DFT results

copper chromate (CuCrO4) in P4/nmm; r²SCAN+U; conventional cell volume (12 atoms): 189.5 Å³
tantala (Ta2O5) in Pmm2; SevenNet-0 (machine-learned potential) (remark: doubtful); conventional cell volume: 178.6 Å³; number of formula units Z: 2
Ba5C2F2 in Cm; r²SCAN; conventional cell volume: 628.0 Å³; number of atoms in the cell: 18; volume per atom: 34.89 Å³
Ti2S3Se in P3m1; rev-vdW-DF2; conventional cell volume: 119.7 Å³; number of formula units Z: 1
YAgTe2 in P-3m1; r²SCAN+rVV10; conventional cell volume (Z = 1): 113.4 Å³
La2Rh4PtAs3 in P-4m2; r²SCAN; conventional cell volume (10 atoms): 186.1 Å³
LuZrPt3Au in Cm; GGA-PBE; conventional cell volume: 223.9 Å³; number of formula units Z: 2
cubic cadmium sulphide in F-43m; r²SCAN; conventional cell volume: 204.1 Å³; number of atoms in the cell: 8